Computed values

| Crystal | Space group | Theory | Remark | Result |
|---|---|---|---|---|
| Ca2Pd5Zn2In | P4/mbm, tetragonal | DFT-r2SCAN | - | per-atom electron population of the occupied Pd(4d) states 9.5; EF-referenced center of mass of the occupied Pd 4d partial DOS -2.96 eV; per-atom electron population of the occupied Zn(3d) states 10; EF-referenced center of mass of the occupied Zn 3d partial DOS -7.45 eV; per-atom electron population of the occupied In(5s) states 1.3; EF-referenced center of mass of the occupied In 5s partial DOS -5.78 eV |
| ordered KI0.5Br0.5 | R-3m, rhombohedral | r²SCAN + spin-orbit coupling | - | energy separation of the spin-split valence bands 0.00 meV; k-linear spin-splitting coefficient of the valence band 0.00 eV Å; conduction band spin-splitting energy 0.00 meV; linear spin-splitting coefficient of the conduction band 0.00 eV Å |
| Sr2PtZn4Ge3 | P-4m2, tetragonal | DFT-r2SCAN | - | Sr 4d contribution to N(EF) in states per eV per Sr atom 0.48; Pt 5d contribution to N(EF) in states per eV per Pt atom 0.23; Zn 3d contribution to N(EF) in states per eV per Zn atom 0.014; Ge 4s contribution to N(EF) in states per eV per Ge atom 0.021; Ge 4p contribution to N(EF) in states per eV per Ge atom 0.39 |
| Cu2Al7 | P-31m, trigonal | DFT-PBEsol | - | atomic volume 14.9 Å^3/atom |
| amorphous In55Ga21Sn14W10 oxide | - | r²SCAN+rVV10 | a learned potential made the glass | average BEC of Ga 3.05 e; average BEC of In 3.37 e; average BEC of O -2.12 e; average BEC of Sn 4.12 e; average BEC of W 5.76 e |
| tetragonal ZnCN2 (110)/GaSe (0001) [P63/mmc] heterojunction | - | r²SCAN+rVV10 with HSE06 band edges | - | valence band offset Ev(film) − Ev(substrate) -1.77 eV; conduction band offset Ec(film) − Ec(substrate) 1.36 eV |
| Ba6BiB3S12 | P21/c, monoclinic | r²SCAN+rVV10 | - | E_f -1.67 eV/atom |
| CuSbF7 | Imma | r²SCAN+U | - | size of the spin moment per copper atom with spin-orbit interaction included 0.80 Bohr magnetons |